Co2CrCl6 (space group C2/m) was studied in r²SCAN+U+rVV10, where its volume equals 21.4 Å3/atom.
Measurements on La (P63/mmc) find a linear thermal expansion coefficient of 5 10⁻⁶/K (293 to 313 K) and a Grüneisen parameter of 1 (approximate). fcc lanthanum was studied in PBEsol (remark: doubtful), where its orientation-averaged linear thermal expansion coefficient αL(300 K) equals 3.545 ×10⁻⁶ K⁻¹ and its Gruneisen gamma at 300 K equals 0.223.